compound & symmetry & functional & result \\
\hline
ScNiP & P-6m2, no. 187 & r2SCAN & net magnetic moment μ 0.00 μB/atom \\
SnSi5 & I-4m2 & PBE & lowest ω_opt(Γ) (< 0 if imaginary) 85.72 cm^-1 \\
CoO & P63/mmc & HSE06 & net magnetic moment μ 0.00 μB/atom \\
MnF4 & P-1, no. 2 & r2SCAN+U & density 3.73 g/cm3; energy above the lowest-energy combination of other phases 51 meV/atom \\